{"compound": "Ca2Pt3AlGe4", "space_group": "P-4m2, No. 115", "method": "r2SCAN meta-GGA", "ε″ (interband, 3 eV)": 11, "ε″ (interband, 5 eV)": 7.0}
{"compound": "ZnGa4Al7", "space_group": "P-3m1, No. 164", "method": "r2SCAN meta-GGA", "ε″ (interband, 0.5 eV)": 243, "ε″ (interband, 0.75 eV)": 98, "ε″ (interband, 1 eV)": 53, "ε″ (interband, 1.25 eV)": 46, "ε″ (interband, 1.5 eV)": 39, "ε″ (interband, 2 eV)": 22}
{"compound": "ScPd2Au2", "space_group": "C2/m, No. 12", "method": "r2SCAN meta-GGA", "ε″ (interband, 0.5 eV)": 64, "ε″ (interband, 0.75 eV)": 42, "ε″ (interband, 1 eV)": 27, "ε″ (interband, 1.25 eV)": 18, "ε″ (interband, 1.5 eV)": 18, "ε″ (interband, 2 eV)": 18}
{"compound": "PdPtGa4", "space_group": "P4/mmm, No. 123", "method": "r2SCAN meta-GGA", "ε″ (interband, 0.5 eV)": 38, "ε″ (interband, 0.75 eV)": 18, "ε″ (interband, 1 eV)": 20, "ε″ (interband, 1.25 eV)": 14, "ε″ (interband, 1.5 eV)": 8.5, "ε″ (interband, 2 eV)": 5.5}